First-principles data

| Compound | Space group | Theory | Remark | Net magnetic moment [μB/formula unit] |
|---|---|---|---|---|
| Fe5Co2Pt2Pd | P4/mmm | r²SCAN | another spin order may be lower | 19.66 |
| Zr2Fe7 | C2/m | r²SCAN | - | 15.6 |
| MgCu2-type HfMo₂ | - | r2SCAN-L | - | 0.00 |
| Al1 Ga1 O3 | P2/c | PBE0 | - | 0.00 |
| ZrScFe7 | Cm | WC | another spin order may be lower | 14.34 |
| Co4 Fe3 Si1 | I4/mmm | optB86b-vdW | - | 13.45 |
| Cr2 La2 O7 | Cc | PBE+U | another spin order may be lower | 4.00 |
| Cr1 F3 | R3̄c | vdW-DF-cx | - | 3.0 |